Computed values

With r²SCAN, we obtain for RbSi3BO8 (space group C2) a unit cell volume (52 atoms) of 668.7 Å³ and a volume per atom of 12.86 Å³.